Calculated properties

Within r2SCAN meta-GGA, monoclinic CoRh$_2$Se$_4$ (space group C2/m) is found to have an energy above hull (E$_{hull}$) of 34 meV atom⁻¹, an atomisation energy per atom of 4.11 eV per atom, a density of states at the Fermi energy of 0.02 per eV per atom, a bare electronic specific heat coefficient γ of 0.35 mJ/(mol K²) and a mass density of 7.41 g/cc.
rhombohedral Sr$_3$NiPtO$_6$ (space group R$\bar{3}$c) was studied in r2SCAN+U, where its isochoric heat capacity C$_V$ at T = 50 K equals 43 J/(mol K), its isochoric heat capacity C$_V$ at T = 100 K equals 113 J/(mol K), its isochoric heat capacity C$_V$ at T = 200 K equals 191 J/(mol K), its isochoric heat capacity C$_V$ at T = 298 K equals 228 J/(mol K), its isochoric heat capacity C$_V$ at T = 600 K equals 261 J/(mol K) and its isochoric heat capacity C$_V$ at T = 1000 K equals 270 J/(mol K).
Within r2SCAN meta-GGA, cubic BaInSn$_4$ (space group F$\bar{4}$3m) is found to have an energy above hull (E$_{hull}$) of 143 meV atom⁻¹, an atomisation energy per atom of 3.14 eV per atom, a density of states at the Fermi energy of 0.43 per eV per atom, a bare electronic specific heat coefficient γ of 6.12 mJ/(mol K²), a mass density of 6.60 g/cc and a ΔE$_f$ with SOC of -0.222 eV per atom.
HfVSe2Te2 (space group P-3m1) was studied in PBEsol+DMFT, where its electronic specific-heat coefficient γ equals 50.310 mJ/(mol K²).
Within r2SCAN meta-GGA, monoclinic SrLa$_7$Cu$_4$Sn$_4$O$_{24}$ (space group Pm) is found to have an energy above hull (E$_{hull}$) of 27 meV atom⁻¹, an atomisation energy per atom of 5.69 eV per atom, a density of states at the Fermi energy of 0.19 per eV per atom, a bare electronic specific heat coefficient γ of 18.0 mJ/(mol K²), a mass density of 7.01 g/cc and a ΔE$_f$ with SOC of -2.540 eV per atom.
Within PBEsol+DMFT, tetragonal V$_8$Pd (space group I4/mmm) (1.5 GPa) is found to have an electronic specific-heat coefficient γ of 27.288 mJ/(mol K²).
Tl3Mn2VTe6 (space group C2/m) was studied in r2SCAN+rVV10, where its energy above hull (E$_{hull}$) equals 12 meV atom⁻¹, its atomisation energy per atom equals 3.28 eV per atom, its density of states at the Fermi energy equals 0.39 per eV per atom, its bare electronic specific heat coefficient γ equals 11.2 mJ/(mol K²), its mass density equals 7.56 g/cc and its ΔE$_f$ with SOC equals -0.427 eV per atom.
Within r2SCAN meta-GGA, SrCa2Ga (space group Pnma) is found to have an energy above hull (E$_{hull}$) of 30 meV atom⁻¹, an atomisation energy per atom of 2.48 eV per atom, a density of states at the Fermi energy of 0.47 per eV per atom, a bare electronic specific heat coefficient γ of 4.40 mJ/(mol K²) and a mass density of 2.75 g/cc.
Within r2SCAN meta-GGA, tetragonal AgCu$_2$GeS$_4$ (space group I$\bar{4}$2m) is found to have an energy above hull (E$_{hull}$) of 11 meV atom⁻¹, an atomisation energy per atom of 3.66 eV per atom, a density of states at the Fermi energy of 0.77 per eV per atom, a bare electronic specific heat coefficient γ of 14.48 mJ/(mol K²) and a mass density of 4.69 g/cc.
Within DFT (PBEsol), Rh (space group R-3m) is found to have an entropy S at T = 298.15 K of 31.54 J/(mol K). In experiments on Rh (Fm-3m), the standard entropy is 32 J/(mol K) (298 K).
cubic AuInSn (space group F$\bar{4}$3m) was studied in r2SCAN meta-GGA, where its coefficient of linear expansion at room temperature averaged over the three principal axes equals 16.47 10⁻⁶/K, its Grüneisen parameter at room temperature equals 2.149, its heat capacity C$_p$ at room temperature equals 76.44 J/(mol K) and its entropy S at T = 298.15 K equals 144.09 J/(mol K).
tetragonal NiZrGeAs (space group P4/nmm) ([110], [001] shear strain component = +2.25%) was studied in PBEsol+DMFT, where its electronic specific-heat coefficient γ equals 7.612 mJ/(mol K²).
Ir3Al4 (space group R-3m) was studied in r2SCAN meta-GGA, where its energy above hull (E$_{hull}$) equals 49 meV atom⁻¹, its atomisation energy per atom equals 6.03 eV per atom, its density of states at the Fermi energy equals 0.44 per eV per atom, its bare electronic specific heat coefficient γ equals 7.21 mJ/(mol K²), its mass density equals 10.97 g/cc and its ΔE$_f$ with SOC equals -0.901 eV per atom.
Within r2SCAN meta-GGA, cubic TaNbZn$_4$ (space group F$\bar{4}$3m) is found to have an energy above hull (E$_{hull}$) of 2 meV atom⁻¹, an atomisation energy per atom of 3.57 eV per atom, a density of states at the Fermi energy of 0.38 per eV per atom, a bare electronic specific heat coefficient γ of 5.28 mJ/(mol K²), a mass density of 10.13 g/cc and a ΔE$_f$ with SOC of -0.194 eV per atom.
tetragonal TiNb$_2$Cu(110) surface (space group P4mm) (film thickness 4.6 Å) was studied in PBEsol+DMFT, where its electronic specific-heat coefficient γ equals 12.872 mJ/(mol K²).
Within r2SCAN+rVV10, AuVTe4 (space group C2/m) is found to have an energy above hull (E$_{hull}$) of 72 meV atom⁻¹, an atomisation energy per atom of 3.36 eV per atom, a density of states at the Fermi energy of 0.25 per eV per atom, a bare electronic specific heat coefficient γ of 3.48 mJ/(mol K²), a mass density of 7.81 g/cc and a ΔE$_f$ with SOC of -0.231 eV per atom.